Computed values

[r²SCAN+U] Ba3Ta4MoO15 [P4/mbm]: orbital-resolved DOS at E_F for Ba 5d (eV⁻¹ per Ba atom) = 0.003, orbital-resolved DOS at E_F for Ta 5d (eV⁻¹ per Ta atom) = 0.006, orbital-resolved DOS at E_F for Mo 4d (eV⁻¹ per Mo atom) = 0.31, orbital-resolved DOS at E_F for O 2p (eV⁻¹ per O atom) = 0.013
[r²SCAN+rVV10] CuTe [P4/nmm]: orbital-resolved DOS at E_F for Cu 3d (eV⁻¹ per Cu atom) = 0.24, orbital-resolved DOS at E_F for Te 5s (eV⁻¹ per Te atom) = 0.011, orbital-resolved DOS at E_F for Te 5p (eV⁻¹ per Te atom) = 0.70
[DFT (r2SCAN)] TbOs2Si2 [I4/mmm]: orbital-resolved DOS at E_F for Tb 5d (eV⁻¹ per Tb atom) = 0.55, orbital-resolved DOS at E_F for Os 5d (eV⁻¹ per Os atom) = 0.68, orbital-resolved DOS at E_F for Si 3p (eV⁻¹ per Si atom) = 0.15
[DFT (r2SCAN)] Zr4BiSbAs2 [P-6m2]: orbital-resolved DOS at E_F for As 4p (eV⁻¹ per As atom) = 0.022
[DFT (r2SCAN)] ScTi2AuN [P4/mmm]: orbital-resolved DOS at E_F for Sc 3d (eV⁻¹ per Sc atom) = 0.22, orbital-resolved DOS at E_F for Ti 3d (eV⁻¹ per Ti atom) = 0.54, orbital-resolved DOS at E_F for Au 5d (eV⁻¹ per Au atom) = 0.059, orbital-resolved DOS at E_F for N 2p (eV⁻¹ per N atom) = 0.024
[r²SCAN+U] SrLa4Cr5O15 [C2/m]: orbital-resolved DOS at E_F for Sr 4d (eV⁻¹ per Sr atom) = 0.050, orbital-resolved DOS at E_F for La 5d (eV⁻¹ per La atom) = 0.078, orbital-resolved DOS at E_F for La 4f (eV⁻¹ per La atom) = 0.037, orbital-resolved DOS at E_F for Cr 3d (eV⁻¹ per Cr atom) = 1.43, orbital-resolved DOS at E_F for O 2p (eV⁻¹ per O atom) = 0.31
[DFT (r2SCAN)] Y7Ru2Bi2 [Imm2]: orbital-resolved DOS at E_F for Y 4d (eV⁻¹ per Y atom) = 0.59, orbital-resolved DOS at E_F for Ru 4d (eV⁻¹ per Ru atom) = 0.36, orbital-resolved DOS at E_F for Bi 6s (eV⁻¹ per Bi atom) = 0.014, orbital-resolved DOS at E_F for Bi 6p (eV⁻¹ per Bi atom) = 0.30
[r²SCAN+rVV10] CsUSe2 [R-3m]: orbital-resolved DOS at E_F for U 6d (eV⁻¹ per U atom) = 0.061, orbital-resolved DOS at E_F for U 5f (eV⁻¹ per U atom) = 0.28, orbital-resolved DOS at E_F for Se 4p (eV⁻¹ per Se atom) = 0.022